Simulation summary

WBO4 (space group I4_1/amd), start: HSE06
functional: DFT (HSE06)
HSE06 band gap before the G0W0 quasiparticle correction: 1.90 eV

Mg2VO3 (magnesium vanadium oxide) (space group P-3m1), start: HSE06
functional: DFT (HSE06)
HSE06 band gap before the G0W0 quasiparticle correction: 3.14 eV